First-principles data

Lu2Os2Si2C in C2/m
functional: r²SCAN
interband contribution to ε$_{2}$ at 0.5 eV: 9.9
interband contribution to ε$_{2}$ at 0.75 eV: 17
interband contribution to ε$_{2}$ at 1 eV: 15
interband contribution to ε$_{2}$ at 1.25 eV: 21
interband contribution to ε$_{2}$ at 1.5 eV: 22
interband contribution to ε$_{2}$ at 2 eV: 15

monoclinic Tl$_{3}$In$_{3}$CrBr$_{8}$ in C2/m
functional: r2SCAN+U+rVV10
site-averaged Cr spin moment (incl. induced contributions): 4 Bohr magnetons

TiMnRhGe in F-43m, on the lattice of TiMnRhSn
functional: GGA-PBEsol
remark: doubtful
softest optical mode frequency at q = 0 (negative if unstable): 163.8 cm⁻¹

CdSnF6 in R-3, Sn on Cd's site
functional: r2SCAN with HSE06 band edges
remark: further charges may be stable
E(2+/0) - E$_{VBM}$: 4.07 eV
E$_{CBM}$ - E(2+/0): 2.18 eV

orthorhombic HfZr$_{2}$N in Cmc2$_{1}$
functional: r²SCAN
high-energy cut-off of the phonon spectrum: 65 meV

La2NiRh3Sn4 in P-4m2
functional: r²SCAN
number of electrons in occupied 5d states per La atom: 2.0
La 5d-band center vs. E$_{F}$ (occupied states): -2.32 eV
number of electrons in occupied 4f states per La atom: 0.2
La 4f-band center vs. E$_{F}$ (occupied states): -1.63 eV
number of electrons in occupied 3d states per Ni atom: 8.9
Ni 3d-band center vs. E$_{F}$ (occupied states): -1.62 eV

C4H7BF2N2O2 in P21/c
functional: r2SCAN+rVV10
number of electrons in occupied 2p states per O atom: 4.5
DOS-weighted average of E − E$_{VBM}$ over occupied O 2p states: -4.33 eV
number of electrons in occupied 2p states per N atom: 3.0
DOS-weighted average of E − E$_{VBM}$ over occupied N 2p states: -4.13 eV
number of electrons in occupied 2p states per F atom: 5.5
DOS-weighted average of E − E$_{VBM}$ over occupied F 2p states: -4.12 eV

Bi3O4Br in P4/mmm
functional: MACE-MPA-0 (machine-learned potential)
shear modulus (VRH average): 21.80 GPa
Hill-averaged Young's modulus: 59.36 GPa
C11: 138.3 GPa
C12: 78.21 GPa
C13: 37.80 GPa
C33: 90.84 GPa